DFT results

FeMnB (space group C2/m, monoclinic) by r²SCAN+DMFT at 600 K with a fixed double counting => visible light transmittance of a 10 nm metal film (DMFT) 21 %, paramagnetic gap from the DMFT optics calculation 0.0 eV, DMFT optical conductivity integrated up to 0.5 eV, normalized to the band-structure value 81 %, DMFT absorption coefficient at 5000 nm 35.3 per μm, DMFT reflectance at 5000 nm 87 %, DMFT solar absorptance of a flat surface 36.5 %